DFT results

UMn3B2 [P6/mmm]; r2SCAN meta-GGA; net moment per formula unit 3.74 μB
Dy2GeO5 [#15]; r2SCAN+rVV10 (remark: 4f moments left out); net magnetic moment 0.00 μB per formula unit
Fe4Ni2PdPt [#65]; TASK (remark: another spin order may be lower); total spin moment 14.45 μB per formula unit
cubic chromium mononitride; PBEsol+SOC (remark: not the ground state); net magnetic moment 2.50 μB per formula unit
GaPSZn [#160]; r2SCAN meta-GGA; magnetic moment per formula unit 0.00 μB
Ag2MnS6Sb2 [#12]; HSE06 hybrid DFT (remark: other calculations of this phase find no net moment); magnetic moment 4.70 μB per formula unit
lanthanum oxytelluride [#164]; r2SCAN meta-GGA; net magnetisation per formula unit 0.00 Bohr magnetons
HPtZr [#129]; r2SCAN meta-GGA; magnetic moment 0.00 μB/formula unit